Simulation summary

Formula; Theory; Remark; Result
pyrite-type palladium diarsenide (110)/fcc copper(110), lattice match 2; r²SCAN+rVV10; -; "interfacial work of separation 2.51 J m-2; closest atomic contact across the interface 2.38 Å; contact potential V_c 0.161 eV"
F-43m CuI(110) on F-43m ZnTe(110); r²SCAN+rVV10; -; "interfacial work of separation 0.69 J m-2; minimum atom–atom separation across the interface 2.52 Å; interface dipole barrier 0.01 eV"
bcc niobium(110)/cubic ScPd3(110); r²SCAN+rVV10; -; "interfacial work of separation 4.07 J m-2; closest atomic contact across the interface 2.51 Å; contact potential V_c 0.25 eV"
monoclinic tantalum pentoxide (100)/cubic magnesium aluminate (111); r²SCAN+rVV10; -; "interfacial work of separation 2.11 J m-2; closest atomic contact across the interface 1.85 Å; potential step due to the interface dipole 2.40 eV"
Pm-3m ZrIr3(111) on Fdd2 PtF4(100); r²SCAN+rVV10; this method failed a lab check: work of separation; interfacial work of separation 2.14 J m-2
tetragonal tantalum tetratelluride (100)/fcc gold(110); r²SCAN+rVV10; -; "interfacial work of separation 1.04 J m-2; closest atomic contact across the interface 2.62 Å; contact potential V_c -0.462 eV"
Fe(110) on MoO2(010) (tugarinovite structure); r²SCAN+rVV10; -; "interfacial work of separation 2.70 J m-2; work of adhesion (lesser of the work of separation and twice the metal surface energy) 2.70 J m-2; contact angle 93 deg; film–substrate separation 1.41 Å"
L-Mg2NF(101)/chalcopyrite magnesium germanium phosphide (110); r²SCAN+rVV10; -; "interfacial work of separation 1.23 J m-2; closest atomic contact across the interface 1.85 Å; potential step due to the interface dipole -2.77 eV"